Calculated properties

rhombohedral ZnSiCl6 (space group R-3) was studied in r2SCAN, where its energy of formation equals -1.11 eV per atom.